Formula, Symmetry, Method, Net magnetic moment [μB/formula unit]
tetragonal potassium nitrate, I4cm, DFT-PBE, 0.00